formula; space group; method; result
NbCo4Al; F-43m; MS-PBEl; unit cell volume (Z = 4) 284.5 Å³
TaTi₂C₃; P3̄m1; PET-MAD-S 1.6 (machine-learned potential); "unit cell volume (6 atoms) 63.06 Å³; volume per atom 10.51 Å³"
Al₂SSe₂; Imm2; HSE06; "unit cell volume 244.9 Å³; number of formula units Z 2"
Ba₂Pt₄InGe₃; P4̄m2; r2SCAN; "unit cell volume 216.2 Å³; number of atoms in the cell 10"